DFT results

LaCu₅Al₇ (space group Imm2)
functional: r²SCAN
ρλ along the worst axis: 21.6 ×10⁻¹⁶ Ω m²

Sc₈IrGa₃ (space group P6₃mc)
functional: r²SCAN
ρλ along the worst axis: 491 ×10⁻¹⁶ Ω m²

SrY₂Ir₉ (space group R3̄m)
functional: r²SCAN
ρλ along the worst axis: 15.9 ×10⁻¹⁶ Ω m²

Mg₂Pd₃Sn (space group Cmmm)
functional: r²SCAN
ρλ along the worst axis: 11.4 ×10⁻¹⁶ Ω m²

Tb2Mg (space group I4/mmm)
functional: r²SCAN
ρλ along the worst axis: 25.3 ×10⁻¹⁶ Ω m²
transport spin polarisation: -13 %

La₂CuCdAs₂O₂ (space group P4̄m2)
functional: r²SCAN
ρλ along the worst axis: 622 ×10⁻¹⁶ Ω m²

AuSb₂As (space group Pmm2)
functional: r²SCAN
ρλ along the worst axis: 15.2 ×10⁻¹⁶ Ω m²

Sc₅ZnGa₄ (space group P4/mmm)
functional: r²SCAN
ρλ along the worst axis: 38.1 ×10⁻¹⁶ Ω m²

La₂CoCuZn (space group P2₁/m)
functional: r²SCAN
ρλ along the worst axis: 33.9 ×10⁻¹⁶ Ω m²

NiRh₂PtAl₄ (space group R3̄m)
functional: r²SCAN
ρλ along the worst axis: 13.3 ×10⁻¹⁶ Ω m²

SrCoAl₄ (space group Pmma)
functional: r²SCAN
ρλ along the worst axis: 26.9 ×10⁻¹⁶ Ω m²

LaPaS₃ (space group Pnma)
functional: r²SCAN
ρλ along the worst axis: 926 ×10⁻¹⁶ Ω m²

Ca₂Pt₂InGa₃ (space group Cm)
functional: r²SCAN
ρλ along the worst axis: 19.3 ×10⁻¹⁶ Ω m²

SmCH (space group C2/m)
functional: r²SCAN
ρλ along the worst axis: 39.2 ×10⁻¹⁶ Ω m²

Cs3Sc2US6 (space group C2/m)
functional: r2SCAN+rVV10
ρλ along the worst axis: 716 ×10⁻¹⁶ Ω m²
transport spin polarisation: 95 %

ZnAl₅ (space group P4/mmm)
functional: r²SCAN
ρλ along the worst axis: 7.27 ×10⁻¹⁶ Ω m²

Ba₂MgPd₄Ge₃ (space group P4̄m2)
functional: r²SCAN
ρλ along the worst axis: 26.8 ×10⁻¹⁶ Ω m²

Rh₅In₂As (space group Pbam)
functional: r²SCAN
ρλ along the worst axis: 27.8 ×10⁻¹⁶ Ω m²

BaRh2Sn2 (space group Fddd)
functional: r²SCAN
ρλ along the worst axis: 29.2 ×10⁻¹⁶ Ω m²

YAg₂Zn₄ (space group I4/mmm)
functional: r²SCAN
ρλ along the worst axis: 15.9 ×10⁻¹⁶ Ω m²

Y₅In₃ (space group Cmmm)
functional: r²SCAN
ρλ along the worst axis: 64.6 ×10⁻¹⁶ Ω m²

Ca₆IrZn₂ (space group P2₁/c)
functional: r²SCAN
ρλ along the worst axis: 42.9 ×10⁻¹⁶ Ω m²

AuSb₂P (space group Pmm2)
functional: r²SCAN
ρλ along the worst axis: 15.4 ×10⁻¹⁶ Ω m²

ScNbP (space group Pnma)
functional: r²SCAN
ρλ along the worst axis: 40.5 ×10⁻¹⁶ Ω m²

Sc2VB6 (space group P6/mmm)
functional: r²SCAN
ρλ along the worst axis: 25.5 ×10⁻¹⁶ Ω m²

HfTiPd₂Cu₂In₂ (space group P4̄m2)
functional: r²SCAN
ρλ along the worst axis: 18.8 ×10⁻¹⁶ Ω m²

SrCu2Sn2 (space group C2/m)
functional: r²SCAN
ρλ along the worst axis: 20.5 ×10⁻¹⁶ Ω m²

Sc2Pt4AlSi (space group Amm2)
functional: r²SCAN
ρλ along the worst axis: 48.3 ×10⁻¹⁶ Ω m²

V₂RhPt (space group P4/mmm)
functional: r²SCAN
ρλ along the worst axis: 9.84 ×10⁻¹⁶ Ω m²

Ba₅PtAu₂O (space group Cmc2₁)
functional: r²SCAN
ρλ along the worst axis: 59.0 ×10⁻¹⁶ Ω m²

Mg₃Rh₂In₇ (space group C2/c)
functional: r²SCAN
ρλ along the worst axis: 35.3 ×10⁻¹⁶ Ω m²

Cu₂MnAlSe₄ (space group I4̄2m)
functional: r²SCAN
ρλ along the worst axis: 45.0 ×10⁻¹⁶ Ω m²
transport spin polarisation: 100 %